Computed values

At the r²SCAN level, CeIrGa2 (Cmcm) (remark: the magnetic order is undecided) shows a highest magnetic moment on any atom of 0.60 μ_B, a magnetisation μ_0M of 0.00 T, a magnitude of the spin polarization at the Fermi level of 0.0 % and an energy of the lowest non-ferromagnetic order relative to the ferromagnetic state of -3.2 meV per magnetic atom.
According to r²SCAN, TcF4 (#43) has a highest magnetic moment on any atom of 1.53 μ_B, a magnetisation μ_0M of 0.00 T and an energy of the lowest non-ferromagnetic order relative to the ferromagnetic state of -33 meV per magnetic atom.
According to GGA-PBE, Co2Mn (#139) has a highest magnetic moment on any atom of 2.76 μ_B, a magnetisation μ_0M of 0.74 T, a magnitude of the spin polarization at the Fermi level of 25 % and an energy of the lowest non-ferromagnetic order relative to the ferromagnetic state of -29 meV per magnetic atom.
According to r²SCAN+rVV10, Mn3NiN (P21/m) has a highest magnetic moment on any atom of 3.60 μ_B, a magnetisation μ_0M of 0.00 T, a magnitude of the spin polarization at the Fermi level of 0.0 % and an energy of the lowest non-ferromagnetic order relative to the ferromagnetic state of -162.9 meV per magnetic atom.
At the GGA-PBE level, Nb3NiSe6 (#182) shows a highest magnetic moment on any atom of 0.81 μ_B, a magnetisation μ_0M of 0.00 T, a magnitude of the spin polarization at the Fermi level of 0.0 % and an energy of the lowest non-ferromagnetic order relative to the ferromagnetic state of -13 meV per magnetic atom.
At the r²SCAN level, Zr4AsTe3 (#187) shows a highest magnetic moment on any atom of 0.10 μ_B, a magnetisation μ_0M of 0.03 T, a magnitude of the spin polarization at the Fermi level of 59 % and an energy of the lowest non-ferromagnetic order relative to the ferromagnetic state of 10 meV per magnetic atom.
According to r²SCAN, Fe2CuKO4 (#5) has a highest magnetic moment on any atom of 3.45 μ_B, a magnetisation μ_0M of 0.00 T and an energy of the lowest non-ferromagnetic order relative to the ferromagnetic state of -453 meV per magnetic atom.
At the r²SCAN level, Ce2Ru5Ge4 (Fmmm) shows a highest magnetic moment on any atom of 0.94 μ_B, a magnetisation μ_0M of 0.11 T, a magnitude of the spin polarization at the Fermi level of 69 % and an energy of the lowest non-ferromagnetic order relative to the ferromagnetic state of 5 meV per magnetic atom.